Computed values

CdAl3(BO3)4 (R32) / DFT-r2SCAN / states at the Fermi level 0.13 per eV per atom
Cd3HgZn2Se6 (Cm) / DFT-r2SCAN / volume 26.7 Å³/atom
CsFe2Se3 (Cmcm), (130) surface, ending in Se over Se, from the bulk band edges / DFT-HSE06 / surface ionization energy 5.83 eV
Nb2MoRh(1 0 1) (P4/mmm), Mo termination above Nb / DFT-r2SCAN / work function 3.73 eV
corundum-type titanium(III) oxide (R-3c), uniaxial strain ε = +1.5% along [1-100] / GFN1-xTB (tight binding) / calculated band gap 0.00 eV; vs measured: unstrained Ti2O3 (R-3c): band gap = 0.1 eV
CuZn3Ga2 (P4/mmm) / DFT-r2SCAN / root-mean-square Fermi velocity 14.03 10⁵ m/s
MgRu2P2 (I4/mmm) / DFT-r2SCAN / states at the Fermi level 0.38 per eV per atom
Ni3Ge2Sb (Cmcm) / DFT-r2SCAN / volume 14.9 Å³/atom
Pb2BiNbO6 (P4/mmm) / DFT-r2SCAN / volume 15.2 Å³/atom
gallium phosphate (GaPO4) (C222_1), temperature: 300 K / DFT-r2SCAN / median speed (heat carriers) 2.8 km/s
CuNi2IrO6 (R3) / r2SCAN+U / bulk modulus 185 GPa
MgAlGaSnAs4 (I-4), at 4 GPa / MACE-MPA-0 (machine-learned potential) (remark: without LO-TO splitting) / highest zone-center phonon frequency 352 cm-1